NaLi2YP2 [No. 164]; LDA; volume of the unit cell 99.74 Å³; number of formula units Z 1; volume per atom 16.62 Å³
CsLuTe2 [No. 194]; HSE06; volume of the unit cell (Z = 2) 307.3 Å³
AgCuHgZrS4 [No. 82]; PET-OMAD-S (machine-learned potential); volume of the unit cell 353.0 Å³; number of atoms in the cell 16; volume per atom 22.06 Å³
LaLuNi6Cu4 [No. 191]; MACE-MPA-0 (machine-learned potential); volume of the unit cell (12 atoms) 172.8 Å³; volume per atom 14.40 Å³
SiSn [No. 51]; PET-OMat-S (machine-learned potential); volume of the unit cell 110.8 Å³; number of atoms in the cell 4
Sc3AgS [No. 62]; r2SCAN; volume of the unit cell (20 atoms) 410.8 Å³
PtNiSi [No. 216]; PBEsol; volume of the unit cell 164.9 Å³; number of atoms in the cell 12
MgSnSe2 [No. 166]; r2SCAN; volume of the unit cell (hexagonal axes) 289.8 Å³; number of formula units Z 3
Sn3GeO6 [No. 146]; r2SCAN; volume of the unit cell (hexagonal axes) 496.5 Å³; number of formula units Z 3
LaNaO2 [No. 166]; LDA; volume of the unit cell (hexagonal axes, 12 atoms) 233.3 Å³
Ir3Zn2Ga [No. 65]; SevenNet-0 (machine-learned potential); volume of the unit cell (Z = 4) 338.2 Å³; volume per atom 14.09 Å³
SiGe [No. 194]; GFN1-xTB (tight binding); volume of the unit cell 74.35 Å³; number of atoms in the cell 4
AlB5As6 [Amm2]; GFN1-xTB (tight binding); volume of the unit cell (24 atoms) 418.4 Å³
Sn3Si3Bi [P1]; r2SCAN; volume of the unit cell 2278 Å³; number of atoms in the cell 77
Ba2ZnAsSb [Cmc21]; r2SCAN; volume of the unit cell 691.9 Å³; number of atoms in the cell 20; volume per atom 34.60 Å³
AuCuSn8 [C222]; PBEsol; volume of the unit cell 482.1 Å³; number of formula units Z 2; volume per atom 24.10 Å³
rock-salt KCl [Fm-3m]; r2SCAN+rVV10; volume of the unit cell 242.0 Å³; number of atoms in the cell 8
PtMo3Te4Se4 [No. 6]; rVV10; volume of the unit cell 291.9 Å³; number of formula units Z 1
PtAgRu3 [No. 160]; LDA; volume of the unit cell (hexagonal axes) 211.1 Å³; number of formula units Z 3
CsRbThSrS4 [No. 10]; HSE06; volume of the unit cell 252.2 Å³; number of atoms in the cell 8
ZrFeP [No. 129]; r2SCAN; volume of the unit cell 88.68 Å³; number of atoms in the cell 6; volume per atom 14.78 Å³
Ni7Ge2Si [I4/mmm]; r2SCAN; volume of the unit cell 240.8 Å³; number of atoms in the cell 20
Li2RhGa [No. 216]; rev-vdW-DF2; volume of the unit cell 214.1 Å³; number of atoms in the cell 16
InSiGeNbO8 [No. 119]; SevenNet-l3i5+D3(BJ) (machine-learned potential); volume of the unit cell 270.8 Å³; number of atoms in the cell 24
MnTe2 [No. 205]; rev-vdW-DF2; volume of the unit cell (12 atoms) 287.4 Å³
TaAlC2 [No. 123]; AM05; volume of the unit cell 41.33 Å³; number of atoms in the cell 4; volume per atom 10.33 Å³
TaNb [No. 65]; WC; volume of the unit cell 70.87 Å³; number of formula units Z 2; volume per atom 17.72 Å³
Sc2Ru6B [No. 225]; r2SCAN-L; volume of the unit cell 517.4 Å³; number of atoms in the cell 36
FeSbO4 [I41md]; CHGNet 0.3.0 (machine-learned potential); volume of the unit cell 276.5 Å³; number of atoms in the cell 24; volume per atom 11.52 Å³
HfMnB4 [Pbam]; r2SCAN; volume of the unit cell 210.0 Å³; number of atoms in the cell 24
Zn6S4SeTe [No. 156]; PBEsol; volume of the unit cell (12 atoms) 252.7 Å³; volume per atom 21.06 Å³
Cd2Pd3Si [R-3m]; WC; volume of the unit cell (hexagonal axes) 291.8 Å³; number of atoms in the cell 18; volume per atom 16.21 Å³